DFT (PBE) gives AgCu2Ge2Ni3 in Pmm2 a conventional cell volume of 104.3 Å³ and a number of formula units Z of 1. r2SCAN meta-GGA predicts that B3LiTa in P6/mmm has a volume of the conventional unit cell of 104.8 Å³ and a number of atoms in the cell of 10. HSE06 hybrid DFT gives Mg7FeV8O16 in P-1 a conventional cell volume of 308.2 Å³ and a number of atoms in the cell of 32. WC predicts that Hg4MgSe2Te3 in I-4m2 has a conventional cell volume of 617.1 Å³ and a number of atoms in the cell of 20. DFT (PBE) gives AsNb in P63mc a volume of the unit cell of 83.61 Å³ and a number of atoms in the cell of 4. DFT (PBE) gives In2Si2O7 in C2/m a cell volume V of 273.2 Å³, a number of formula units Z of 2 and a volume per atom of 12.42 Å³. rev-vdW-DF2 gives BrI3La2O4Y2 in I4mm a conventional cell volume of 582.3 Å³, a number of formula units Z of 2 and a volume per atom of 24.26 Å³. DFT (PBE) gives Zr10V3Si in P63/mmc a volume of the unit cell of 578.5 Å³ and a number of atoms in the cell of 28. DFT (PBEsol) predicts that PbMg4Se5 in Imm2 has a unit cell volume (Z = 2) of 564.6 Å³ and a volume per atom of 28.23 Å³. CHGNet 0.3.0 (machine-learned potential) gives LaNi2O6Ta in R3 a unit cell volume (hexagonal axes) of 363.3 Å³, a number of formula units Z of 3 and a volume per atom of 12.11 Å³. MACE-MPA-0+D3(BJ) (machine-learned potential) predicts that O2SnZn in P4mm has a unit cell volume of 66.00 Å³ and a number of formula units Z of 1. rev-vdW-DF2 gives Mg5PdZn in P4/mmm a unit cell volume of 145.4 Å³ and a number of formula units Z of 1. PBE+D3(BJ) gives CuF2K in P4/mmm a volume of the unit cell (4 atoms) of 61.10 Å³. HSE06 hybrid DFT gives Ca2AlAsO6 in P21/c a unit cell volume of 200.4 Å³ and a number of atoms in the cell of 20. DFT-LDA predicts that AlBiO2S in P4mm has a volume of the unit cell of 74.84 Å³, a number of formula units Z of 1 and a volume per atom of 14.97 Å³. DFT (PBE) predicts that skutterudite P12PrRu4 has a volume of the unit cell (34 atoms) of 532.4 Å³. DFT (PBEsol) predicts that cubic inverse perovskite Ca3GeO has a unit cell volume of 102.3 Å³ and a number of formula units Z of 1. r2SCAN+U predicts that FeKO2 in R32 has a unit-cell volume (hexagonal axes, Z = 9) of 670.7 Å³. DFT-LDA predicts that PS4Sc in P-1 has a cell volume of 243.6 Å³ and a number of atoms in the cell of 12. rigid-ion Morse (force field) gives ZnTiO3 in Imma a cell volume V of 203.5 Å³ and a number of formula units Z of 4. r2SCAN meta-GGA gives BaMn2O6Sr in Fm-3m a unit-cell volume of 457.6 Å³, a number of formula units Z of 4 and a volume per atom of 11.44 Å³. DFT (PBEsol) predicts that CeClTe in P4/nmm has a unit cell volume (6 atoms) of 158.0 Å³. r2SCAN meta-GGA predicts that B5Mo3Nb in I41/amd has a unit cell volume of 715.0 Å³, a number of atoms in the cell of 72 and a volume per atom of 9.930 Å³. r2SCAN meta-GGA gives NaNdF4 in P3 a conventional cell volume (18 atoms) of 236.2 Å³.